[DFT-r2SCAN] Au3ZnGa in P21/m: DOS(EF) = 0.24 per eV per atom
[DFT-r2SCAN] CuIr2Mg3 in Cmmm: DOS(EF) = 0.22 per eV per atom
[DFT-r2SCAN] In8Pb7Sr21 in Fm-3m: DOS(EF) = 0.67 per eV per atom
[DFT-r2SCAN] CoLaSrY2 in P4/mmm: DOS(EF) = 0.81 per eV per atom
[DFT-r2SCAN] GaS2Y4 in Cmcm: DOS(EF) = 0.59 per eV per atom
[DFT-r2SCAN] BaCu3Zn2 in Cmcm: DOS(EF) = 0.42 per eV per atom
[DFT-r2SCAN] BaLaSi2 in Cmcm: DOS(EF) = 0.22 per eV per atom
[DFT-r2SCAN] PuNi3-type Ir3Y: DOS(EF) = 0.91 per eV per atom
[DFT-r2SCAN] CaNi2Si2 in I4/mmm: DOS(EF) = 0.54 per eV per atom
[DFT-r2SCAN] CNi3 in Pnma: DOS(EF) = 0.57 per eV per atom
[DFT-r2SCAN] Al9MgNi3 in C2/m: DOS(EF) = 0.26 per eV per atom
[DFT-r2SCAN] CuFeSb in P4/nmm: DOS(EF) = 0.38 per eV per atom
[DFT-r2SCAN] Cr5S8Sn in Cm: DOS(EF) = 0.18 per eV per atom
[DFT-r2SCAN] CePt4Ge12 in Im-3: DOS(EF) = 0.60 per eV per atom
[DFT-r2SCAN] MnMoSc in Imma: DOS(EF) = 0.71 per eV per atom
[DFT-r2SCAN] Zr4Nb2Ge3C3 in C2/c: DOS(EF) = 0.39 per eV per atom
[DFT-r2SCAN] AgRu4Zr5 in P4/mmm: DOS(EF) = 0.42 per eV per atom
[DFT-r2SCAN] tetragonal Ni12P5: DOS(EF) = 0.55 per eV per atom
[DFT-r2SCAN] Hf2CuSi2 in C2/m: DOS(EF) = 0.36 per eV per atom
[DFT-r2SCAN] S4VZr2 in C2/m: DOS(EF) = 0.35 per eV per atom
[DFT-r2SCAN] Cu3MgPd4 in P4/mmm: DOS(EF) = 0.22 per eV per atom
[DFT-r2SCAN] Eu4Re6O19 in I23: DOS(EF) = 0.79 per eV per atom
[r2SCAN+rVV10] BaMgSb2 in I4/mmm: DOS(EF) = 0.16 per eV per atom
[r2SCAN+rVV10] ScTe2Y in P-3m1: DOS(EF) = 0.64 per eV per atom